Calculated properties

Sn2SSe3 (Pmn21) by HSE06+D3 => volume of the conventional unit cell 312.0 Å³, number of atoms in the cell 12
Zr$_5$Se$_4$ (I4/m) by DFT-PBEsol => volume of the conventional unit cell (18 atoms) 386.3 Å³
HfTiCu (P4/nmm) by vdW-DF3-opt2 => volume of the conventional unit cell (Z = 2) 99.21 Å³
In2S3 (Cc) by MACE-MPA-0 (machine-learned potential) => volume of the conventional unit cell (Z = 4) 544.1 Å³